Calculated properties

formula & space group & case & functional & result \\
\hline
Au1 O1 Rb1 & I4/mmm & - & r2SCAN & hole Frohlich coupling 8.01; mean longitudinal polar phonon 20 meV \\
ScTi2Mn & Cmcm & - & r2SCAN & magnetic moment 0.28 μB/atom \\
Hf1 Mn2 Ni9 & P4/mmm & - & r2SCAN & magnetic moment 0.94 μB/atom \\
AuSn2Sb & R-3m & (10-10) surface, 7.3 Å film & HSE06 & computed band gap 0.00 eV \\